Simulation summary

Li2O (Fm-3m), O vacancy by r²SCAN with HSE06 band edges (remark: further charges may be stable) -> transition level above valence band (+2/+1) 2.12 eV, transition level below conduction band (+2/+1) 4.54 eV, transition level above valence band (+1/0) 3.79 eV, transition level below conduction band (+1/0) 2.87 eV
Ag3Mg2Ba (No. 123) by r²SCAN+rVV10 -> volume 22 Å³ per atom
Li6Pd2Si (R-3m) by r2SCAN -> magnetic moment 0.0 μB per atom
ULiCsF8 (No. 82) by r²SCAN shifted to the HSE06 gap -> onset of direct absorption at 1 per μm 4.57 eV, computed onset above band gap 0.06 eV, onset of direct absorption at 10 per μm 4.76 eV, direct absorption at 589 nm 0.00 per μm, efficiency of an ideal solar cell 0.5 μm thick by direct absorption 0.0 %
Al2Au4AgMg (No. 166) by r2SCAN -> plasma frequency 8.06 eV, rms Fermi velocity 13.0 ×10⁵ m/s, resistivity times mean free path 10.1 ×10⁻¹⁶ Ω m², lowest plasma frequency 7.82 eV, highest plasma frequency 8.17 eV, resistivity times mean free path along best axis 9.79 ×10⁻¹⁶ Ω m²
RuNiY2O6 (No. 14) by r²SCAN+U -> formation energy -2.6 eV per atom
Eu2RbBr5 (No. 140) by r²SCAN+rVV10 -> electron density of states mass 0.75 m_e, effective density of conduction states at 300 K 1.6e+19 per cm³, distance to the next conduction band of its spin 0.49 eV, distance to the conduction bottom of the other spin 0.72 eV, hole density of states mass 48 m_e, effective density of valence states at 300 K 8.3e+21 per cm³
Zn2PtY (No. 63) by r2SCAN -> states at Fermi level with spin-orbit coupling 0.53 per eV per atom, cohesive energy with spin-orbit coupling 3.82 eV/atom
MoTaHfO6 (No. 163) by r²SCAN+U and HSE06 -> strongest infrared line 281 cm-1, strongest infrared line's intensity 4547 km/mol, total infrared intensity 10975 km/mol, highest polar longitudinal frequency 712 cm-1
Sn4Au4SrBa (No. 99) by PBEsol -> density 9.869 g/cm³, mean distance to the nearest neighbour 2.894 Å, lattice constant a 4.705 Å, lattice constant c 11.31 Å, mean distance from the Ba site to its 17 nearest neighbours 3.681 Å
Sn6V6Hf (No. 191), (10-11)-oriented surface, 4.1 Å film by r2SCAN -> density of states within about 0.2 eV of the Fermi level 0.860 states/eV per atom
P63/mmc GaS(0001) on a P-3m1 CaMg2N2(0001) substrate by r²SCAN+rVV10 -> work of separation 0.499 J/m², shortest distance across 2.73 Å, interface dipole 0.630 eV
MoW2TaB4 (No. 25) by r2SCAN -> quadrupole coupling size (Mo) 1.36 MHz, highest NQR line (Mo) 0.392 MHz
Mn2Pb2O5 (No. 62) by r²SCAN+U shifted to the HSE06 gap -> refractive index at long wavelengths 2.60, electronic permittivity 6.78, refractive index at 589 nm 2.96, birefringence at long wavelengths 0.060, birefringence at 589 nm 0.052, onset of direct absorption at 1 per μm 1.94 eV
BeCN2 (No. 119) by r2SCAN (remark: signs depend on the cell's orientation) -> second-harmonic coefficient (d31) -0.88 pm/V
AlN/Al0.4375Ga0.5625N on AlN(10−10) by HSE06 + spin-orbit coupling -> electron barrier from the first layer into the second -0.783 eV, computed first layer's gap 5.635 eV, computed second layer's gap 4.329 eV
Ba3TeS2 (No. 164), holes by HSE06 + spin-orbit coupling -> Seebeck coefficient at 900 K (doping 1e+18 per cm³) 629 μV/K, Seebeck coefficient at 900 K (doping 1e+19 per cm³) 432 μV/K, Seebeck coefficient at 900 K (doping 1e+20 per cm³) 241 μV/K, Seebeck coefficient at 900 K (doping 1e+21 per cm³) 110 μV/K
PaO2HSe (No. 11) by r2SCAN -> field gradient Vzz (H) 3.91 ×10²¹ V/m², field gradient's asymmetry (H) 0.02, quadrupole coupling size (H) 0.270 MHz, highest NQR line (H) 0.204 MHz, field gradient Vzz (Se) 2.77 ×10²¹ V/m², field gradient's asymmetry (Se) 0.48
Pa3RbS6 (No. 11) by r²SCAN+rVV10 -> magnetisation 0.18 T, spin polarisation at Fermi level 100 %
F-43m AlAs(110) on F-43m GaAs(110) by r²SCAN+rVV10 with dielectric-dependent hybrid r²SCAN band edges -> valence offset (film less substrate) -0.67 eV; vs lab value: the interface of GaAs with AlAs: valence band offset = 0.5 eV (GaAs's edge is the higher)
BaSi7N10 (Pc), electrons by r²SCAN + spin-orbit coupling -> Seebeck coefficient at 300 K (doping 1e+18 per cm³) -476 μV/K, Seebeck coefficient at 300 K (doping 1e+19 per cm³) -280 μV/K, Seebeck coefficient at 300 K (doping 1e+20 per cm³) -109 μV/K, Seebeck coefficient at 300 K (doping 1e+21 per cm³) -21 μV/K
MoCoF6 (No. 148) by r²SCAN+U+rVV10 -> volume 13 Å³ per atom
Hf3O3N2 (Cm), at 300 K by r2SCAN -> cubic forces at classical thermal displacements percent of harmonic 12, four phonon percent of heat carrying phonons scattering 5, tunnelling percent of conductivity 2
Pd2TaTiSi2 (No. 38), on the lattice of TiTaNi2Si2 by HISS+SOC -> computed band gap 0.0 eV